IrO$_6$Ra$_2$Y [Fm$\bar{3}$m, cubic] by r²SCAN => reflectance (450 nm) 22 %, reflectance (550 nm) 19 %, reflectance (633 nm) 18 %, reflectance (650 nm) 17 %
Ga$_4$Ir$_5$Y$_2$ [Fmmm, orthorhombic] by r²SCAN => reflectance (450 nm) 52 %, reflectance (550 nm) 53 %, reflectance (633 nm) 55 %, reflectance (650 nm) 55 %
La2YSnO [P4/mmm] by r²SCAN => reflectance (450 nm) 44 %, reflectance (550 nm) 44 %, reflectance (633 nm) 42 %, reflectance (650 nm) 43 %
Ba2Pd6Sb [C2/m] by r²SCAN => reflectance (450 nm) 42 %, reflectance (550 nm) 46 %, reflectance (633 nm) 47 %, reflectance (650 nm) 47 %
BSZr$_2$ MAX phase by r²SCAN => reflectance (450 nm) 36 %, reflectance (550 nm) 38 %, reflectance (633 nm) 44 %, reflectance (650 nm) 45 %
CSc$_2$TiZn [P4/mmm, tetragonal] by r²SCAN => reflectance (450 nm) 50 %, reflectance (550 nm) 46 %, reflectance (633 nm) 45 %, reflectance (650 nm) 46 %
Mg$_2$Pd$_5$Pt [Pbam, orthorhombic] by r²SCAN => reflectance (450 nm) 59 %, reflectance (550 nm) 60 %, reflectance (633 nm) 59 %, reflectance (650 nm) 60 %
NiAs-type iron mononitride [P6$_3$/mmc, hexagonal] by r²SCAN => reflectance (450 nm) 51 %, reflectance (550 nm) 55 %, reflectance (633 nm) 60 %, reflectance (650 nm) 61 %
Hf3Rh2Si3 [Cmcm] by r²SCAN => reflectance (450 nm) 47 %, reflectance (550 nm) 46 %, reflectance (633 nm) 49 %, reflectance (650 nm) 49 %
Ba$_2$Ge$_3$Si$_4$Sr$_3$ [P$\bar{6}$2m, hexagonal] by r²SCAN => reflectance (450 nm) 47 %, reflectance (550 nm) 40 %, reflectance (633 nm) 34 %, reflectance (650 nm) 34 %
SnTe$_5$Y$_6$ [C2/m, monoclinic] by r2SCAN+rVV10 => reflectance (450 nm) 29 %, reflectance (550 nm) 30 %, reflectance (633 nm) 24 %, reflectance (650 nm) 23 %
PdScZr [Cmcm, orthorhombic] by r²SCAN => reflectance (450 nm) 54 %, reflectance (550 nm) 58 %, reflectance (633 nm) 60 %, reflectance (650 nm) 60 %
Co$_4$InTi$_5$ [P4/mmm, tetragonal] by r²SCAN => reflectance (450 nm) 52 %, reflectance (550 nm) 49 %, reflectance (633 nm) 49 %, reflectance (650 nm) 49 %
Sc4AgS2 [Cmcm] by r²SCAN => reflectance (450 nm) 36 %, reflectance (550 nm) 41 %, reflectance (633 nm) 47 %, reflectance (650 nm) 48 %
GaLa$_2$Pd$_5$ [I4mm, tetragonal] by r²SCAN => reflectance (450 nm) 42 %, reflectance (550 nm) 48 %, reflectance (633 nm) 51 %, reflectance (650 nm) 51 %
Al$_2$Au$_2$NiPdTi$_2$ [P$\bar{4}$m2, tetragonal] by r²SCAN => reflectance (450 nm) 48 %, reflectance (550 nm) 42 %, reflectance (633 nm) 41 %, reflectance (650 nm) 41 %
ordered Mg$_{0.5}$Zn$_{0.5}$Au [Fm$\bar{3}$m, cubic] by r²SCAN => reflectance (450 nm) 84 %, reflectance (550 nm) 80 %, reflectance (633 nm) 71 %, reflectance (650 nm) 71 %
V4MoFe3 [Pmmm] by r²SCAN => reflectance (450 nm) 56 %, reflectance (550 nm) 54 %, reflectance (633 nm) 54 %, reflectance (650 nm) 54 %
Fe$_3$Rh [P4/mmm, tetragonal] by r²SCAN => reflectance (450 nm) 57 %, reflectance (550 nm) 57 %, reflectance (633 nm) 54 %, reflectance (650 nm) 54 %
Co$_3$Ga$_2$MnV$_2$ [Pn$\bar{3}$m, cubic] by r²SCAN => reflectance (450 nm) 61 %, reflectance (550 nm) 61 %, reflectance (633 nm) 53 %, reflectance (650 nm) 53 %
Ga$_9$SnY$_2$ [P4/mmm, tetragonal] by r²SCAN => reflectance (450 nm) 79 %, reflectance (550 nm) 81 %, reflectance (633 nm) 81 %, reflectance (650 nm) 81 %
GeP$_2$Zr$_6$ [P$\bar{6}$2m, hexagonal] by r²SCAN => reflectance (450 nm) 39 %, reflectance (550 nm) 64 %, reflectance (633 nm) 64 %, reflectance (650 nm) 64 %
Pd3Au3Zn2 [P-62m] by r²SCAN => reflectance (450 nm) 54 %, reflectance (550 nm) 56 %, reflectance (633 nm) 57 %, reflectance (650 nm) 57 %
Bi$_2$P$_2$Pd$_7$Sn [I4/mmm, tetragonal] by r²SCAN => reflectance (450 nm) 63 %, reflectance (550 nm) 68 %, reflectance (633 nm) 69 %, reflectance (650 nm) 69 %